Computed values

Calculations on Ag1 Al1 Cd2 Se4 (I-42m) with Slack's formula on r2SCAN's elastic constants yield a κ_lat at 300 K from Slack's equation of 0.968 W/(m K).